rhombohedral Ag1 Ba6 Pt2 Rh1 in R3
functional: r2SCAN meta-GGA
shear modulus: 9.5 GPa
Young's modulus: 25.1 GPa
negative ratio of transverse to axial strain: 0.32
crystal density: 5.92 g/cc
bulk modulus (K): 23.3 GPa
universal anisotropy factor A$_U$: 0.34

Be2Si2AsP3 in C2
functional: r2SCAN+rVV10
shear modulus: 73 GPa
Young's modulus: 176 GPa

Sc6IrAl3 in P21/m
functional: r2SCAN meta-GGA
shear modulus: 44.3 GPa
Young's modulus: 113 GPa
negative ratio of transverse to axial strain: 0.27
crystal density: 4.56 g/cc
bulk modulus (K): 82.7 GPa
universal anisotropy factor A$_U$: 0.67

tetragonal Cu1 Ga3 Ir4 in I4/mmm
functional: r2SCAN meta-GGA
shear modulus: 102 GPa
Young's modulus: 270 GPa
negative ratio of transverse to axial strain: 0.32
crystal density: 16 g/cc
bulk modulus (K): 251 GPa
universal anisotropy factor A$_U$: 0.15

rhombohedral La3 Mg1 Zn8 in R3m
functional: r2SCAN meta-GGA
shear modulus: 21.2 GPa
Young's modulus: 57.0 GPa
negative ratio of transverse to axial strain: 0.34
crystal density: 6.65 g/cc
bulk modulus (K): 60.9 GPa
universal anisotropy factor A$_U$: 0.45

monoclinic Ba1 Co1 Mn1 O5 Y1 in Cm
functional: r2SCAN+U
shear modulus: 69.8 GPa
Young's modulus: 180 GPa
negative ratio of transverse to axial strain: 0.29
crystal density: 6.05 g/cc
bulk modulus (K): 134 GPa
universal anisotropy factor A$_U$: 0.88

orthorhombic Au1 Ga3 La2 in Pmm2
functional: r2SCAN meta-GGA
shear modulus: 31.0 GPa
Young's modulus: 81.3 GPa
negative ratio of transverse to axial strain: 0.31
crystal density: 7.81 g/cc
bulk modulus (K): 67.2 GPa
universal anisotropy factor A$_U$: 1.3

tetragonal Hf2 Ni1 in I4/mcm
functional: r2SCAN meta-GGA
shear modulus: 24 GPa
Young's modulus: 67 GPa

trigonal Eu1 O2 S2 Sr1 Zn2 in P3m1
functional: r2SCAN meta-GGA
shear modulus: 31.5 GPa
Young's modulus: 82.3 GPa
negative ratio of transverse to axial strain: 0.30
crystal density: 5.12 g/cc
bulk modulus (K): 69.4 GPa
universal anisotropy factor A$_U$: 0.11

AuTl2Sn3 in Cm
functional: r2SCAN meta-GGA
shear modulus: 10 GPa
Young's modulus: 28 GPa

hexagonal Hf1 Li8 O6 in P6$_3$cm
functional: r2SCAN meta-GGA
shear modulus: 45 GPa
Young's modulus: 113 GPa

Sr2HfGeO6 in P4/mmm
functional: r2SCAN meta-GGA
shear modulus: 117 GPa
Young's modulus: 288 GPa
negative ratio of transverse to axial strain: 0.23
crystal density: 6.90 g/cc
bulk modulus (K): 178 GPa
universal anisotropy factor A$_U$: 0.04

hexagonal Ga3 Rh1 Sn2 Y3 in P-62m
functional: r2SCAN meta-GGA
shear modulus: 48.2 GPa
Young's modulus: 119 GPa
negative ratio of transverse to axial strain: 0.23
crystal density: 6.91 g/cc
bulk modulus (K): 74.0 GPa
universal anisotropy factor A$_U$: 0.64

tetragonal Ta3 W4 in I4/mmm
functional: r2SCAN meta-GGA
shear modulus: 113 GPa
Young's modulus: 297 GPa
negative ratio of transverse to axial strain: 0.31
crystal density: 18.2 g/cc
bulk modulus (K): 264 GPa
universal anisotropy factor A$_U$: 0.03

trigonal Ag1 F6 Se1 in P312
functional: r2SCAN meta-GGA
shear modulus: 7.5 GPa
Young's modulus: 20.8 GPa
negative ratio of transverse to axial strain: 0.39
crystal density: 4.22 g/cc
bulk modulus (K): 29.3 GPa
universal anisotropy factor A$_U$: 3.5

monoclinic Ni2 Zn3 Zr2 in C2/m
functional: r2SCAN meta-GGA
shear modulus: 57.4 GPa
Young's modulus: 151 GPa
negative ratio of transverse to axial strain: 0.32
crystal density: 7.75 g/cc
bulk modulus (K): 136 GPa
universal anisotropy factor A$_U$: 0.52

NiPt7Si4 in P-42m
functional: r2SCAN meta-GGA
shear modulus: 59 GPa
Young's modulus: 164 GPa

orthorhombic Rh1 Sb1 Se3 in Pnma
functional: r2SCAN meta-GGA
shear modulus: 26.9 GPa
Young's modulus: 67.3 GPa
negative ratio of transverse to axial strain: 0.25
crystal density: 6.63 g/cc
bulk modulus (K): 42.6 GPa
universal anisotropy factor A$_U$: 0.88

rhombohedral Bi8 Te3 in R-3m
functional: r2SCAN+rVV10
shear modulus: 19.6 GPa
Young's modulus: 49.5 GPa
negative ratio of transverse to axial strain: 0.27
crystal density: 8.85 g/cc
bulk modulus (K): 33.1 GPa
universal anisotropy factor A$_U$: 2.4

orthorhombic Cu1 In1 Te3 Zr1 in Cmcm
functional: r2SCAN+rVV10
shear modulus: 20.0 GPa
Young's modulus: 50.7 GPa
negative ratio of transverse to axial strain: 0.27
crystal density: 6.70 g/cc
bulk modulus (K): 35.4 GPa
universal anisotropy factor A$_U$: 2.9

rhombohedral O12 Pt1 Sc6 in R-3
functional: r2SCAN meta-GGA
shear modulus: 47.7 GPa
Young's modulus: 131 GPa
negative ratio of transverse to axial strain: 0.37
crystal density: 5.06 g/cc
bulk modulus (K): 170 GPa
universal anisotropy factor A$_U$: 4.9

monoclinic Ir1 Mn5 in C2/m
functional: r2SCAN meta-GGA
shear modulus: 65.2 GPa
Young's modulus: 162 GPa
negative ratio of transverse to axial strain: 0.24
crystal density: 9.11 g/cc
bulk modulus (K): 104 GPa
universal anisotropy factor A$_U$: 2.1

triclinic Ca1 Cs7 F23 Te5 in P-1
functional: r2SCAN+rVV10
shear modulus: 7 GPa
Young's modulus: 18 GPa

triclinic Ba1 Dy1 Fe4 O7 in P1
functional: r2SCAN+U
shear modulus: 34.2 GPa
Young's modulus: 93.1 GPa
negative ratio of transverse to axial strain: 0.36
crystal density: 5.85 g/cc
bulk modulus (K): 108 GPa
universal anisotropy factor A$_U$: 0.58